Calculations on FeVO3 in Pnma with r²SCAN yield a volume of the conventional unit cell of 216.6 Å³ and a number of atoms in the cell of 20.
Calculations on Mg4Pd3Cu in R-3m with r²SCAN yield a volume of the conventional unit cell (hexagonal axes, 24 atoms) of 375.1 Å³ and a volume per atom of 15.63 Å³.
With r²SCAN+U, we obtain for Sr3Cu4O8 in Ibam a unit-cell volume of 822.0 Å³, a number of atoms in the cell of 60 and a volume per atom of 13.70 Å³.
Calculations on ordered In0.75Ga0.25Se in Cmcm with r²SCAN yield a volume of the conventional unit cell of 905.8 Å³, a number of atoms in the cell of 32 and a volume per atom of 28.30 Å³.